Sc₂CaSrO₅ (P2₁, #4)
functional: r²SCAN
unit cell volume: 469.1 Å³
number of atoms in the cell: 36
volume per atom: 13.03 Å³

MoTa₃AsP₃ (Amm2, #38)
functional: r²SCAN
unit cell volume: 253.6 Å³
number of formula units Z: 2

ZnGeO₂ (P4/nmm, #129)
functional: LDA
unit cell volume: 96.27 Å³
number of atoms in the cell: 8

TaSiC₂ (P3m1, #156)
functional: LDA
unit cell volume (Z = 1): 47.73 Å³

PtGe₂O₄ (P2₁/c, #14)
functional: rev-vdW-DF2
unit cell volume: 170.9 Å³
number of formula units Z: 2

Fe₂HfP₂ (P-3m1, #164)
functional: r²SCAN
unit cell volume: 72.30 Å³
number of atoms in the cell: 5

MgSiAs2 (Pna21)
functional: PBEsol
unit cell volume (16 atoms): 375.9 Å³
volume per atom: 23.49 Å³

PdBaF₄ (P4₂/mmc, #131)
functional: r2SCAN+rVV10
unit cell volume (Z = 2): 237.8 Å³
volume per atom: 19.82 Å³